Calculated properties

Q: What does DFT-r2SCAN give for BaAc2O4 (P63/mmc)?
A: The magnetic moment per formula unit is 0.00 μB.

Task: estimate the DFT-r2SCAN result for Ca5Ir2Ge (I4/mcm).
Answer: magnetic moment per formula unit 0.13 μB

Task: estimate the DFT-r2SCAN result for Cs2TlH2 (P4/nmm).
Answer: magnetic moment per formula unit 0.00 μB

Task: estimate the DFT (LDA) result for MoIrCo6 (P4/mmm) (remark: another spin order may be lower).
Answer: magnetic moment per formula unit 2.38 μB

Task: estimate the r²SCAN+rVV10 result for cesium chromium triiodide (Pbcn).
Answer: magnetic moment per formula unit 0.00 μB

Q: What does DFT-r2SCAN give for Ta3Cu (Pm-3n)?
A: The magnetic moment per formula unit is 0.58 μB.

Q: What does DFT-PBEsol give for BaTh5P4 (P-3m1)?
A: The magnetic moment per formula unit is 0.00 μB.

Q: What does r²SCAN+rVV10 give for 1T-TaS2 (P-3m1)?
A: The magnetic moment per formula unit is 0.00 μB.